Calculations on Fm-3m Pt(111) on P6/mmm NbB2(11-20), fit 4 with r²SCAN+rVV10 yield an ideal work of separation of 4.98 J m-2, a shortest distance across the interface of 2.08 angstrom and a work function of Pt minus that of NbB$_2$ of 1.08 eV.

Calculations on InSe(0001) [P$\bar{6}$m2]/cubic BaSnO$_3$(100) with r²SCAN+rVV10 yield an ideal work of separation of 0.360 J m-2, a shortest distance across the interface of 3.05 angstrom and an interface dipole (ID) of -0.375 eV.

Calculations on a film of CoAl(110) on Ti-ended Ti$_2$AlN(0001) with r²SCAN+rVV10 yield an ideal work of separation of 4.84 J m-2, a work of adhesion W$_{ad}$ (at most 2γ_metal) of 4.84 J m-2, a contact angle θ of 36 degrees and an interfacial distance of 2.18 angstrom.

With r²SCAN+rVV10, we obtain for tetragonal TaMoN(001)/cubic TaN(100) an ideal work of separation of 3.64 J m-2, a shortest distance across the interface of 2.24 angstrom and a work function of TaMoN minus that of TaN of -0.36 eV.

Calculations on Pm-3m KMgF3(110) on C2/m Ga2O3(100) with r²SCAN+rVV10 yield an ideal work of separation of 0.664 J m-2, a shortest distance across the interface of 1.99 angstrom and an interface dipole (ID) of -1.29 eV.

With r²SCAN+rVV10, we obtain for orthorhombic LaLuO$_3$(001)/rhombohedral NaHF$_2$(01$\bar{1}$2) an ideal work of separation of 1.03 J m-2, a shortest distance across the interface of 2.20 angstrom and an interface dipole (ID) of 1.01 eV.

With r²SCAN+rVV10, we obtain for Ru(0001) on HfO2(111) (baddeleyite structure) (remark: this method failed a lab check: a work of adhesion's change between two substrates) an ideal work of separation of 1.48 J m-2, a work of adhesion W$_{ad}$ (at most 2γ_metal) of 1.48 J m-2 and a contact angle θ of 123 degrees.

With r²SCAN+rVV10, we obtain for orthorhombic PbO(100)/TiO$_2$(101) [P4$_2$/mnm] an ideal work of separation of 0.370 J m-2, a shortest distance across the interface of 3.12 angstrom and an interface dipole (ID) of -0.0286 eV.

Calculations on tetragonal AgGaSe$_2$(101)/orthorhombic CaNb$_2$O$_4$(100) with r²SCAN+rVV10 yield an ideal work of separation of 1.05 J m-2, a shortest distance across the interface of 2.69 angstrom and an interface dipole (ID) of 0.76 eV.

Calculations on cubic ZnSe(110)/MoSi2-type OsAl$_2$(001) with r²SCAN+rVV10 yield an ideal work of separation of 1.21 J m-2, a shortest distance across the interface of 2.44 angstrom and an interface dipole (ID) of 1.55 eV.

Calculations on Fm-3m Al(110) on R-3m Ba3V2O8(01-12), fit 3 with r²SCAN+rVV10 (remark: this method failed a lab check: work of separation) yield an ideal work of separation of 0.841 J m-2.

With r²SCAN+rVV10, we obtain for hexagonal CuAlO$_2$(11$\bar{2}$0)/cubic ZrO$_2$(110) an ideal work of separation of 1.87 J m-2, a shortest distance across the interface of 1.80 angstrom and an interface dipole (ID) of 0.891 eV.

Calculations on TiO$_2$(101) [I4$_1$/amd]/CaF2-type UN$_2$(110) with r²SCAN+rVV10 yield an ideal work of separation of 1.31 J m-2, a shortest distance across the interface of 2.10 angstrom and an interface dipole (ID) of 1.99 eV.

Calculations on tetragonal AgInSe$_2$(101)/TiO$_2$(110) [P4$_2$/mnm] with r²SCAN+rVV10 yield an ideal work of separation of 0.646 J m-2, a shortest distance across the interface of 2.22 angstrom and an interface dipole (ID) of 0.337 eV.

Calculations on orthorhombic CaTiO$_3$(010)/triclinic HfZrO$_4$(001) [baddeleyite (001)] with r²SCAN+rVV10 yield an ideal work of separation of 2.36 J m-2, a shortest distance across the interface of 1.99 angstrom and an interface dipole (ID) of 0.539 eV.

With r²SCAN+rVV10, we obtain for Ir(111) on ReB2(10−10) (rhenium diboride structure) an ideal work of separation of 5.01 J m-2, a work of adhesion W$_{ad}$ (at most 2γ_metal) of 5.01 J m-2, a contact angle θ of 44 degrees and an interfacial distance of 1.97 angstrom.

With r²SCAN+rVV10, we obtain for body-centered cubic V(110)/monoclinic Cu$_6$Sn$_5$(100), fit 2 an ideal work of separation of 3.21 J m-2, a shortest distance across the interface of 2.49 angstrom and a work function of V minus that of Cu$_6$Sn$_5$ of 0.580 eV.

With r²SCAN+rVV10, we obtain for a film of CuPd(110) on MoN(10$\bar{1}$0) an ideal work of separation of 2.49 J m-2, a work of adhesion W$_{ad}$ (at most 2γ_metal) of 2.49 J m-2, a contact angle θ of 74 degrees and an interfacial distance of 1.84 angstrom.

Calculations on cubic ZnSe(110)/orthorhombic KO(110) with r²SCAN+rVV10 yield an ideal work of separation of 0.47 J m-2, a shortest distance across the interface of 1.98 angstrom and an interface dipole (ID) of 2.02 eV.

Calculations on CuZn(110) on Ti2N(101) (anti-rutile structure) with r²SCAN+rVV10 yield an ideal work of separation of 2.77 J m-2, a work of adhesion W$_{ad}$ (at most 2γ_metal) of 2.77 J m-2, a contact angle θ of 44 degrees and an interfacial distance of 1.88 angstrom.

Calculations on hexagonal Mg(0001)/K2NiF4-type Ba$_2$ZrS$_4$(001) with r²SCAN+rVV10 (remark: this method failed a lab check: work of separation) yield an ideal work of separation of 0.671 J m-2.

With r²SCAN+rVV10, we obtain for trigonal SrMg$_2$Bi$_2$(0001)/tetragonal AgAlSe$_2$(110) an ideal work of separation of 0.725 J m-2, a shortest distance across the interface of 2.52 angstrom and an interface dipole (ID) of -1.06 eV.

With r²SCAN+rVV10, we obtain for fcc Co(100)/hexagonal YSi$_2$(10$\bar{1}$0) an ideal work of separation of 3.37 J m-2, a shortest distance across the interface of 2.21 angstrom and a work function of Co minus that of YSi$_2$ of -0.19 eV.

Calculations on rhombohedral IrF$_3$(01$\bar{1}$2)/hexagonal ZnO(10$\bar{1}$0) with r²SCAN+rVV10 yield an ideal work of separation of 1.42 J m-2, a shortest distance across the interface of 1.92 angstrom and an interface dipole (ID) of 1.90 eV.

With r²SCAN+rVV10, we obtain for cubic RbBr(100)/rhombohedral Cs$_2$O(0001) an ideal work of separation of 0.170 J m-2, a shortest distance across the interface of 3.92 angstrom and an interface dipole (ID) of -0.0154 eV.

Calculations on a film of Nb(110) on YF$_3$(111) with r²SCAN+rVV10 (remark: this method failed a lab check: a work of adhesion's change between two substrates) yield an ideal work of separation of 0.930 J m-2, a work of adhesion W$_{ad}$ (at most 2γ_metal) of 0.934 J m-2 and a contact angle θ of 129 degrees.

Calculations on P42/mnm GeO2(101) on Pnnm In4Te3(100) with r²SCAN+rVV10 yield an ideal work of separation of 0.993 J m-2, a shortest distance across the interface of 2.18 angstrom and an interface dipole (ID) of 0.242 eV.

Calculations on a film of Ni(001) on SnO$_2$(100) with r²SCAN+rVV10 (remark: this method failed a lab check: a work of adhesion's change between two substrates) yield an ideal work of separation of 2.13 J m-2, a work of adhesion W$_{ad}$ (at most 2γ_metal) of 2.13 J m-2 and a contact angle θ of 106 degrees.

Calculations on trigonal ZrSe$_2$(0001)/rhombohedral Ga$_2$O$_3$(0001) with r²SCAN+rVV10 yield an ideal work of separation of 0.41 J m-2, a shortest distance across the interface of 2.86 angstrom and an interface dipole (ID) of -0.63 eV.

With r²SCAN+rVV10, we obtain for cubic GaSb(110)/cubic PbS(110), fit 3 an ideal work of separation of 0.940 J m-2, a shortest distance across the interface of 2.36 angstrom and an interface dipole (ID) of 0.615 eV.

Calculations on hexagonal InGaO$_3$(11$\bar{2}$0)/tetragonal SrHCl(001) with r²SCAN+rVV10 yield an ideal work of separation of 0.72 J m-2, a shortest distance across the interface of 2.52 angstrom and an interface dipole (ID) of -0.16 eV.

Calculations on rhombohedral Ni$_3$Se$_2$(10$\bar{1}$1)/rhombohedral InF$_3$(11$\bar{2}$0) with r²SCAN+rVV10 (remark: this method failed a lab check: work of separation) yield an ideal work of separation of 0.63 J m-2.